Simulation summary

formula; space group; theory; unit cell volume [Å³]; number of atoms in the cell
Ba2FeO3Br; P4/nmm; r2SCAN+U+rVV10; 260.1; 14